Computed values

Compound, Space group, Method, Result
Mn3V9Si4, No. 221, PBEsol, cell volume (Z = 1) 193.4 Å³; volume per atom 12.09 Å³
LaSc(BO3)2, No. 163, PBE, volume of the unit cell (Z = 2) 241.6 Å³
C28H32ZnO9, No. 5, r2SCAN+D3(BJ), unit cell volume (140 atoms) 1237 Å³; volume per atom 8.838 Å³
AuSbSn2, No. 164, PBE, volume of the conventional unit cell 109.6 Å³; number of atoms in the cell 4; volume per atom 27.39 Å³
Sc3InN4, C2/m, PBE, cell volume V 190.6 Å³; number of formula units Z 2; volume per atom 11.91 Å³
In2Ga2P3As, Pmm2, WC, unit cell volume 189.6 Å³; number of atoms in the cell 8
WRh2Al, No. 123, SCAN, volume of the unit cell 54.51 Å³; number of atoms in the cell 4
BaNiAlSi2, No. 160, r²SCAN, cell volume (hexagonal axes) 610.5 Å³; number of atoms in the cell 30; volume per atom 20.35 Å³
BaMgSi, No. 62, r²SCAN, cell volume V (Z = 4) 334.9 Å³
CaMn4Fe3O12, No. 204, r²SCAN, volume of the unit cell (40 atoms) 389.2 Å³
Ba7PbSi4O16, No. 6, PBEsol, unit cell volume 435.6 Å³; number of atoms in the cell 28; volume per atom 15.56 Å³
ScNaSnS4, No. 74, HSE06, unit cell volume 654.7 Å³; number of atoms in the cell 28